{"formula": "Ba3SnP3", "sg": "P2_1/c", "case": "at 300 K", "xc": "r²SCAN+rVV10", "phonon thermal conductivity in the a direction inside one 100 nm grain [W/(m·K)]": 0.58, "phonon thermal conductivity in the b direction inside one 100 nm grain [W/(m·K)]": 0.56, "lattice contribution to the thermal conductivity along c within one grain of size 100 nm [W/(m·K)]": 0.73}
{"formula": "Tb2Ti2O5S2", "sg": "I4/mmm", "case": "at 300 K", "xc": "DFT-r2SCAN", "phonon thermal conductivity in the a direction inside one 100 nm grain [W/(m·K)]": 6.1, "phonon thermal conductivity in the b direction inside one 100 nm grain [W/(m·K)]": 6.1, "lattice contribution to the thermal conductivity along c within one grain of size 100 nm [W/(m·K)]": 1.6}